Computed values

Li<sub>3</sub>Tl<sub>2</sub> (R-3m, #166) by DFT-r2SCAN => wavelength of the reflectance dip 620 nm, reflectance at the dip 57 %
Ca<sub>2</sub>Pd<sub>3</sub>ZnSn<sub>4</sub> (P-4m2, #115) by DFT-r2SCAN => wavelength of the reflectance dip 460 nm, reflectance at the dip 36 %
Y<sub>3</sub>Ni<sub>2</sub>AuIn<sub>3</sub> (P-62m, #189) by DFT-r2SCAN => wavelength of the reflectance dip 400 nm, reflectance at the dip 44 %
Y<sub>2</sub>Pd<sub>2</sub>Sn (C2/c, #15) by DFT-r2SCAN => wavelength of the reflectance dip 400 nm, reflectance at the dip 35 %